Simulation summary

SG4 predicts that Ti3Ga7 (C2/m) has a cell volume of 303.4 Å³, a number of formula units Z of 2 and a volume per atom of 15.17 Å³.